Computed values

| Compound | Space group | System | Functional | Remark | RPBE energy of H₂ fragments coadsorbed on neighboring sites [eV] |
|---|---|---|---|---|---|
| Ca₂SnO₄ | Pbam | (111) surface plane | RPBE | on (111), next to Ca and O | -0.15 |